{"compound": "UBi2O6 (uranium bismuth oxide)", "space_group": "P-3m1", "system": "+2% biaxial strain parallel to (0001)", "method": "r²SCAN", "E_strain [meV atom⁻¹]": 8.378, "mean biaxial stress (tension positive) [GPa]": 4.706}
{"compound": "alpha-tin", "space_group": "Fd-3m", "system": "+2.4% (001) biaxial strain, out-of-plane dimension fixed", "method": "GFN1-xTB (tight binding)", "E_strain [meV atom⁻¹]": 14.94, "mean biaxial stress (tension positive) [GPa]": 2.744}
{"compound": "ordered Mg0.5Zn0.5Se", "space_group": "R-3m", "system": "+2% biaxial strain parallel to (0001)", "method": "r²SCAN", "E_strain [meV atom⁻¹]": 7.172, "mean biaxial stress (tension positive) [GPa]": 2.919}
{"compound": "AgZnVO4 (silver zinc vanadium oxide)", "space_group": "I-4", "system": "+1.6% (100) biaxial strain, out-of-plane dimension fixed", "method": "GGA-PBEsol", "E_strain [meV atom⁻¹]": 3.325, "mean biaxial stress (tension positive) [GPa]": 2.165}
{"compound": "stibnite antimony trisulfide", "system": "+1.5% biaxial strain parallel to (100)", "method": "MACE-MPA-0+D3(BJ) (machine-learned potential)", "E_strain [meV atom⁻¹]": 2.598, "mean biaxial stress (tension positive) [GPa]": 1.125}
{"compound": "magnesium boron nitride (Mg3BN3)", "space_group": "P4/mmm", "system": "+1.6% biaxial strain parallel to (001)", "method": "MACE-MPA-0 (machine-learned potential)", "E_strain [meV atom⁻¹]": 3.374, "mean biaxial stress (tension positive) [GPa]": 3.048}
{"compound": "InAlWO6", "space_group": "P-31c", "system": "+3% biaxial strain in the (0001) plane, other dimensions held", "method": "r²SCAN", "E_strain [meV atom⁻¹]": 29.31, "mean biaxial stress (tension positive) [GPa]": 13.36}
{"compound": "BeZnTe2 (beryllium zinc telluride)", "space_group": "R3m", "system": "+4.5% (0001) biaxial strain, out-of-plane dimension fixed", "method": "PET-OMAD-S (machine-learned potential)", "E_strain [meV atom⁻¹]": 36.58, "mean biaxial stress (tension positive) [GPa]": 4.699}